Simulation summary

compound & space group & system & method & result \\
\hline
CdHgZn2Se4 & P-42m & under +1.5% shear between [110] and [001] & HSE06 & computed min. direct gap 1.280 eV; ΔE vs. the undeformed cell 0.552 meV per atom; stress in shear 0.453 GPa \\
FePdPtAg & P4mm & - & r2SCAN + spin-orbit coupling & orbital magnetic moment of palladium with spins along c 0.031 Bohr magnetons; orbital magnetic moment of silver with spins along c 0.002 Bohr magnetons \\